Simulation summary

OFR2 predicts that TaFeNi2 (P4/mmm) has a magnetic moment per atom of 0.22 μ_B/atom. r2SCAN gives Mn2Au6Ga (P42/mnm) a magnetic moment per atom of 0.98 μ_B/atom.